DFT results

Within r2SCAN+rVV10 and r2SCAN, 2H-MoSeS [P63mc] is found to have an electron–LO-phonon coupling constant αe of 0.023, a conduction-band polaron binding energy of 0.80 meV, an electron polaron effective mass of 0.61 m_0, a hole polaron coupling constant (Froehlich alpha) of 0.027, a polaronic binding energy of a hole of 0.94 meV and a h⁺ polaron eff. mass of 0.83 m_0.